First-principles data

1. Co3Pd3HfGe4 [Pm]: r2SCAN formation energy -0.29 eV/atom
2. CuPdO2 [Fmmm]: r2SCAN+U formation energy -0.75 eV/atom